Calculated properties

Q: What does DFT (PBEsol) give for delta-TiH2 (Fm-3m)?
A: The unit-cell volume (12 atoms) is 83.80 Å³ and the volume per atom is 6.983 Å³.